Simulation summary

Crystal	Symmetry	Theory	Remark	Net moment [μB per atom]
Zr₃As₂	Pnma	r²SCAN	-	0.0
IrPb₂	I4/mcm	r²SCAN	-	0.0
CaCu₆O₈	Fm3̄m	r²SCAN	-	0.1
Heusler SmAg₂In	-	r²SCAN	4f moments left out	0.0
HfTa₃Se₂	P4mm	r2SCAN+rVV10	-	0.0
ZrVB₄	P6/mmm	r²SCAN	-	0.0
AuGeAs	P2₁3	r2SCAN+rVV10	-	0.0
K₂Nb₃Br₉	C2/m	r2SCAN+rVV10	-	0.0
ZnSO₄	Pnma	r2SCAN+rVV10	-	0.0
Cu2Cr4Te3Se3	P31m	r2SCAN+rVV10	-	1.2
Ca₃Pb₂Bi₂O₁₂	R3̄	r2SCAN+rVV10	-	0.0
TiBr2	Fm-3m	GGA-PBE	-	0.7